1. FeSbO2F2 in C2/c, at 600 K: r²SCAN+U phonon frequency below which 50% of the heat is carried 63 cm⁻¹, phonon frequency below which 90% of the heat is carried 287 cm⁻¹
2. Mn2 O8 Sn1 Sr2 in C2/m, at 600 K: r²SCAN+U phonon frequency below which 50% of the heat is carried 70 cm⁻¹, phonon frequency below which 90% of the heat is carried 209 cm⁻¹
3. Bi1 Mg3 Sb1 in P21/m, at 300 K: r²SCAN+rVV10 phonon frequency below which 50% of the heat is carried 25 cm⁻¹, phonon frequency below which 90% of the heat is carried 79 cm⁻¹
4. LaInS3 in P21/m, at 600 K: r²SCAN+rVV10 phonon frequency below which 50% of the heat is carried 37 cm⁻¹, phonon frequency below which 90% of the heat is carried 125 cm⁻¹